Simulation summary

Calculations on NbCo2 [P63/mmc] with PBEsol+SOC yield a net magnetic moment of 0.71 μB per formula unit.